First-principles data

[r2SCAN+U] SrNi(SeO4)2 in R-3: F_vib(50 K) = 71 meV atom⁻¹, F_vib(100 K) = 69 meV atom⁻¹, F_vib(200 K) = 58 meV atom⁻¹, F_vib(298 K) = 39 meV atom⁻¹, F_vib(600 K) = -52 meV atom⁻¹, F_vib(1000 K) = -227 meV atom⁻¹
[r2SCAN+U] Mn2Mo3O8 in P63mc: F_vib(50 K) = 71 meV atom⁻¹, F_vib(100 K) = 70 meV atom⁻¹, F_vib(200 K) = 62 meV atom⁻¹, F_vib(298 K) = 48 meV atom⁻¹, F_vib(600 K) = -31 meV atom⁻¹, F_vib(1000 K) = -190 meV atom⁻¹
[r2SCAN meta-GGA] D023-ZrGa3: F_vib(50 K) = 28 meV atom⁻¹, F_vib(100 K) = 24 meV atom⁻¹, F_vib(200 K) = 4 meV atom⁻¹, F_vib(298 K) = -27 meV atom⁻¹, F_vib(600 K) = -165 meV atom⁻¹, F_vib(1000 K) = -409 meV atom⁻¹
[r2SCAN meta-GGA] Rb4Ca3H10 in I4/mmm: F_vib(50 K) = 85 meV atom⁻¹, F_vib(100 K) = 82 meV atom⁻¹, F_vib(200 K) = 68 meV atom⁻¹, F_vib(298 K) = 48 meV atom⁻¹, F_vib(600 K) = -45 meV atom⁻¹, F_vib(1000 K) = -221 meV atom⁻¹
[r2SCAN+U] CaMnSbO6 in P-31c: F_vib(50 K) = 67 meV atom⁻¹, F_vib(100 K) = 65 meV atom⁻¹, F_vib(200 K) = 56 meV atom⁻¹, F_vib(298 K) = 40 meV atom⁻¹, F_vib(600 K) = -45 meV atom⁻¹, F_vib(1000 K) = -213 meV atom⁻¹